Simulation summary

r2SCAN+rVV10 predicts that a film of hexagonal Re(10-11) on cubic Sc2O3(110) (remark: this method failed a lab check: work of separation) has an interfacial work of separation of 2.04 J/m^2.
r2SCAN meta-GGA predicts that La2ZnIn3 [Cm] has an EFG tensor eigenvalue V_zz for Zn of 2.05 ×10²¹ V/m², an EFG asymmetry (Zn) of 0.02, an absolute value of eQV_zz/h at the zinc nucleus of 6.04 MHz and a maximum zinc nuclear quadrupole resonance (NQR) frequency of 1.81 MHz.